1. LaMgCu$_4$Al$_2$ (space group R$\bar{3}$m, no. 166): r2SCAN meta-GGA heat of formation -0.2 eV per atom